DFT results

ZnBe2SSe2 (Cmc2_1, orthorhombic) by PBEsol => lowest zone-center optical phonon frequency (negative if imaginary) 80.06 cm⁻¹, direction-averaged optical dielectric constant 6.225, orientationally averaged refractive index in the long-wavelength limit 2.495
GaBrI2 (Cm, monoclinic), lattice parameters set to AlBrI2 values by rVV10 => lowest zone-center optical phonon frequency (negative if imaginary) 33.20 cm⁻¹
SnIn2Se5 (P1, triclinic) by PBEsol => lowest zone-center optical phonon frequency (negative if imaginary) 32.73 cm⁻¹
Ba2SrSc (Pmmm) by PET-MAD-S 1.6 (machine-learned potential) => lowest zone-center optical phonon frequency (negative if imaginary) 27.53 cm⁻¹
CaBaBO3F (P-6, hexagonal) by r²SCAN+D3(BJ)-ATM => lowest zone-center optical phonon frequency (negative if imaginary) 109.4 cm⁻¹, direction-averaged optical dielectric constant 2.807, orientationally averaged refractive index in the long-wavelength limit 1.675, optical anisotropy Δn (ne − no) -0.024
SnSi4O9 (C2), on the lattice of SnGe4O9 by PBEsol => lowest zone-center optical phonon frequency (negative if imaginary) 49.16 cm⁻¹, direction-averaged optical dielectric constant 3.417, orientationally averaged refractive index in the long-wavelength limit 1.848
Sn2VI6 (C2/m, monoclinic) by rVV10 => lowest zone-center optical phonon frequency (negative if imaginary) 15.70 cm⁻¹
scandium dioxide (ScO2) (P-1, triclinic) by r²SCAN => lowest zone-center optical phonon frequency (negative if imaginary) 98.16 cm⁻¹
MoV2Nb (F-43m, cubic) by PET-OMAD-S (machine-learned potential) => lowest zone-center optical phonon frequency (negative if imaginary) 179.0 cm⁻¹
2H-germanium, +2.4% (11-20) biaxial strain, out-of-plane dimension fixed by GFN1-xTB (tight binding) => lowest zone-center optical phonon frequency (negative if imaginary) 53.84 cm⁻¹
BiMgRb (P4/nmm, tetragonal), -2.25% biaxial strain parallel to (110) by B1WC => lowest zone-center optical phonon frequency (negative if imaginary) 52.97 cm⁻¹
Mo7Ti (P4/mmm, tetragonal) by HSE06 => lowest zone-center optical phonon frequency (negative if imaginary) 155.2 cm⁻¹
Be2CdZnTe4 (I-4) by r²SCAN => lowest zone-center optical phonon frequency (negative if imaginary) 58.56 cm⁻¹, mean κ_lat (T = 300 K) 8.543 W m-1 K-1, in-plane (⊥ c) lattice thermal conductivity at 300 K 8.957 W m-1 K-1, lattice thermal conductivity κL along c at 300 K 7.716 W m-1 K-1, average lattice thermal conductivity of the isotopically pure crystal at 300 K 8.875 W m-1 K-1
Sc2PN (P4/mmm, tetragonal), P = 3 GPa by r²SCAN => lowest zone-center optical phonon frequency (negative if imaginary) -182.1 cm⁻¹
MnRb2Cl4Br2 (I4/mmm, tetragonal), lattice parameters set to K2MnCl4Br2 values by PBEsol => lowest zone-center optical phonon frequency (negative if imaginary) 37.57 cm⁻¹
Ca2VO4 (I4/mmm) by SevenNet-l3i5 (machine-learned potential) => lowest zone-center optical phonon frequency (negative if imaginary) 70.13 cm⁻¹